DFT results

LiS2Y (P2/m) / PET-OMAD-S (machine-learned potential) / lowest optical phonon frequency at Γ (imaginary shown as negative): 93.08 cm^-1